Ti<sub>6</sub>CoPd (space group #139) / EAM (force field) / volume of the unit cell: 268.3 Å³ / number of formula units Z: 2
PdAs (space group #194) / r2SCAN+rVV10 / volume of the unit cell (Z = 2): 68.92 Å³